First-principles data

BPSe4 [I-4, tetragonal] by PBEsol → Debye temperature from elastic constants 250.8 K
CdZn3S3Se [Cm, monoclinic], on the lattice of MgZn3S3Se by PBEsol → Debye temperature from elastic constants 280.6 K
ZnAu [P4/mmm], on the lattice of TaAu by HSE06 → Debye temperature from elastic constants 136.0 K
potassium metatantalate [R-3, rhombohedral] by SevenNet-0+D3(BJ) (machine-learned potential) → Debye temperature from elastic constants 309.9 K [observed: KTaO3 (Pm-3m): Debye temperature 311 K (single crystal)]